Simulation summary

| compound | space group | method | r2SCAN+U BTE phonon MFP at 50% thermal conductivity accumulation at 300 K [nm] | Γ<sub>4ph</sub>/Γ<sub>total</sub> of heat-carrying phonons at 300 K (r2SCAN+U, BTE) [%] | fraction of bulk lattice thermal conductivity retained at a grain size of 50 nm (300 K, r2SCAN+U) [%] |
|---|---|---|---|---|---|
| zinc chromium oxide (Zn<sub>3</sub>Cr<sub>3</sub>O<sub>8</sub>) | R-3m, No. 166 | r²SCAN+U | 115.0 | 5.0 | 39.7 |